Compound; Space group; System; Method; Result
MgIn2Se4; P-42m, tetragonal; -; GGA-PBEsol; "lowest optical phonon at the zone centre (negative if imaginary) 52.80 cm⁻¹; mean lattice thermal conductivity at 300 K 4.651 W/(m K); lattice thermal conductivity across the c axis at 300 K 5.287 W/(m K); lattice thermal conductivity along the c axis at 300 K 3.380 W/(m K); mean lattice thermal conductivity at 300 K with a single isotope of each element 4.728 W/(m K)"
ordered Mo0.75W0.25N; P-6m2, hexagonal; [11-20] axis strained by +1.6%, remaining dimensions unchanged; r²SCAN; lowest optical phonon at the zone centre (negative if imaginary) 110.5 cm⁻¹